{"compound": "K3Cu(CN)4", "space_group": "R3c", "method": "r2SCAN+rVV10", "net moment [μB/formula unit]": 0.00}
{"compound": "Nb₂TaTe₅", "space_group": "No. 194", "method": "r2SCAN+rVV10", "remark": "the magnetic order is undecided", "magnetic moment per formula unit [μB]": 0.00}
{"compound": "TaCeRa₂O₆", "space_group": "No. 12", "method": "r2SCAN+U", "total spin moment [μB/formula unit]": 1.0}
{"compound": "GaCoRuV", "space_group": "No. 99", "method": "DFT-LDA", "total magnetic moment [μB/formula unit]": 0.00}
{"compound": "Np₂NaK₃O₆", "space_group": "No. 15", "method": "r²SCAN", "net magnetic moment [μB per formula unit]": 0.00}
{"compound": "TlInMnSnI6", "space_group": "R3", "method": "LAK", "remark": "another spin order may be lower", "total spin moment per formula unit [μB]": 5.0}
{"compound": "Mg2BN2Cl", "space_group": "C2/m", "method": "r²SCAN", "magnetic moment [μB per formula unit]": 0.00}
{"compound": "CuK₂Cl₅", "space_group": "No. 107", "method": "r2SCAN+rVV10", "total spin moment [μB per formula unit]": 0.00}
{"compound": "NbRu2Fe", "space_group": "P4/mmm", "method": "HSE", "remark": "other calculations of this phase find no net moment", "net moment per formula unit [μB]": 4.61}
{"compound": "B2 ZnTi", "space_group": "No. 221", "method": "r²SCAN", "magnetic moment [μB/formula unit]": 0.00}
{"compound": "L21 SnNiCu₂", "method": "r2SCAN+D4", "net moment per formula unit [μB]": 0.00}
{"compound": "NiY₃Sb₃", "space_group": "No. 156", "method": "r²SCAN", "total magnetic moment per formula unit [μB]": 0.00}
{"compound": "In₅Rh₂Co₈Ti₅", "space_group": "No. 166", "method": "r²SCAN", "total spin moment per formula unit [μB]": 6.4}
{"compound": "chalcopyrite BeGeN₂", "method": "r²SCAN", "net magnetic moment [μB/formula unit]": 0.00}
{"compound": "Fe8Co16Sn7P", "space_group": "Fm-3m", "method": "r²SCAN", "net moment [μB/formula unit]": 48.98}
{"compound": "NdFe3B4", "space_group": "Pm", "method": "GGA-PBE", "remark": "another spin order may be lower", "total magnetic moment [μB/formula unit]": 6.13}
{"compound": "PdMgGd", "space_group": "No. 189", "method": "r²SCAN", "magnetic moment [μB/formula unit]": 7.6}
{"compound": "Ga₅Co₂Hf", "space_group": "No. 139", "method": "r²SCAN", "total spin moment [μB per formula unit]": 0.64}
{"compound": "PuRb₂HCl₆", "space_group": "No. 2", "method": "r2SCAN+U", "net magnetic moment [μB/formula unit]": 5.0}
{"compound": "post-perovskite IrCaO₃", "method": "PBE+D3", "remark": "in its own antiferromagnetic order", "total magnetic moment [μB per formula unit]": 0.00}
{"compound": "Ga₂Ti₃B₄", "space_group": "No. 187", "method": "r²SCAN", "total magnetic moment per formula unit [μB]": 0.00}
{"compound": "Co₄Ir₂MoNb", "space_group": "No. 65", "method": "r²SCAN", "remark": "another spin order may be lower", "magnetic moment [μB per formula unit]": 2.35}
{"compound": "β-Cu₂BaS₂", "method": "r2SCAN+rVV10", "magnetic moment per formula unit [μB]": 0.00}
{"compound": "RuAg₃S₈", "space_group": "No. 148", "method": "optB86b-vdW", "total spin moment per formula unit [μB]": 0.00}